Calculated properties

Ba<sub>3</sub>CaLa<sub>2</sub>Nb<sub>2</sub>O<sub>12</sub> [Pm] was studied in HSE06, where its unit-cell volume equals 311.5 Å³ and its number of atoms in the cell equals 20.